| Compound | Space group | Functional | Average volume per atom [Å³ per atom] |
|---|---|---|---|
| AlAu₂Li | Fm3̄m | DFT-r2SCAN | 15 |